TaNb3B2C2 [Cm] was studied in N12 (remark: doubtful: the cell and its end members may not have kept one structure), where its energy of mixing from TaNb3B4 and TaNb3C4 in the Cm structure equals 345.3 meV/atom.